Computed values

1. BiGe24Si11O71F (P1): r2SCAN conventional cell volume (Z = 1) 1634 Å³
2. Mg3La3Pt2Pd (P-62m): r2SCAN unit cell volume 213.2 Å³, number of formula units Z 1
3. CaZn2Si2 (Imm2): PBEsol unit cell volume 175.9 Å³, number of atoms in the cell 10, volume per atom 17.59 Å³
4. Au3Ga2Bi (Pmmn): r2SCAN unit cell volume 248.6 Å³, number of formula units Z 2, volume per atom 20.72 Å³
5. Sn9C (R3m): vdW-DF3-opt1 cell volume V (hexagonal axes, 30 atoms) 939.5 Å³
6. BaAu2HfSe4 (I222): HSE06 volume of the conventional unit cell 472.1 Å³, number of atoms in the cell 16
7. Mn2Al2SiGe (Imma): PET-OMat-S (machine-learned potential) unit cell volume 344.7 Å³, number of formula units Z 4, volume per atom 14.36 Å³
8. Mg6RuS6O2 (I4/mmm): PBEsol cell volume V 497.9 Å³, number of atoms in the cell 30
9. scheelite-type AgIO4: r2SCAN+D4 unit cell volume 335.3 Å³, number of atoms in the cell 24, volume per atom 13.97 Å³
10. Cd2MnS3 (P63mc): r2SCAN (remark: not the ground state) cell volume V (12 atoms) 291.7 Å³
11. MgCd3S3Se (P3m1): PET-MAD-S 1.6 (machine-learned potential) unit cell volume (8 atoms) 204.1 Å³
12. SbInSeTe2 (R3m): r2SCAN+D3(BJ) unit cell volume (hexagonal axes) 451.5 Å³, number of formula units Z 3, volume per atom 30.10 Å³
13. Cr2TiHf2N5 (Imm2): SevenNet-0 (machine-learned potential) unit cell volume 205.4 Å³, number of formula units Z 2
14. NbV2Au3 (P4/mmm): r2SCAN volume of the unit cell 95.50 Å³, number of formula units Z 1
15. TiTa4W3 (Pmmm): PBEsol conventional cell volume 133.0 Å³, number of formula units Z 1, volume per atom 16.63 Å³
16. K3NiF6 (C2/m): r2SCAN+U unit cell volume 315.2 Å³, number of formula units Z 2
17. KLiBe2H6 (C2): r2SCAN volume of the unit cell 218.6 Å³, number of formula units Z 2, volume per atom 10.93 Å³
18. HfTiN2 (C2/m): PBE cell volume V 172.2 Å³, number of formula units Z 4
19. wurtzite GaSb (P63mc): PET-OMat-S+D3(BJ) (machine-learned potential) volume of the conventional unit cell 115.4 Å³, number of formula units Z 2
20. Laves phase CsBi2 (Fd-3m): PET-OMat-S (machine-learned potential) unit-cell volume 951.1 Å³, number of atoms in the cell 24
21. NbRh2Al3 (P4/mmm): r2SCAN+SOC unit cell volume (Z = 1) 86.13 Å³
22. Sr3CaRuN4 (P1): SevenNet-0 (machine-learned potential) (remark: doubtful: it relaxed to a cell whose proportions differ from the given one's by over 8%) volume of the unit cell 322.9 Å³, number of atoms in the cell 18, volume per atom 17.94 Å³
23. KTlH2I4 (I422): PBEsol volume of the conventional unit cell (Z = 2) 518.0 Å³, volume per atom 32.37 Å³
24. Pb2CrMoO8 (I-4m2): r2SCAN (remark: doubtful) unit cell volume (Z = 2) 394.7 Å³
25. ZnCu (P4mm): PBE+D3 unit cell volume 74.61 Å³, number of formula units Z 3
26. LiIrGa2 (Fm-3m): PBEsol volume of the unit cell (Z = 4) 217.8 Å³
27. Co2Cu3 (R-3m): SevenNet-l3i5 (machine-learned potential) cell volume (hexagonal axes) 172.7 Å³, number of atoms in the cell 15
28. Sm2Ru3Ga5 (Ibam): r2SCAN cell volume 723.2 Å³, number of formula units Z 4, volume per atom 18.08 Å³
29. Cd3TeS2 (Fdd2): r2SCAN+rVV10 unit cell volume 2676 Å³, number of atoms in the cell 96
30. Cu4SnPbTe6 (Cm): vdW-DF2 cell volume 802.9 Å³, number of formula units Z 2, volume per atom 33.45 Å³
31. VTe2 (P63mc): r2SCAN+D3(BJ) volume of the conventional unit cell (Z = 2) 156.5 Å³
32. Re2SeTe3 (P3m1): rev-vdW-DF2 unit cell volume 146.9 Å³, number of formula units Z 1